Simulation summary

With r²SCAN+rVV10, we obtain for amorphous Al0.72Sr0.28O1.36 (remark: a learned potential made the glass) an electronic dielectric constant of 2.82 and an εs of 9.86.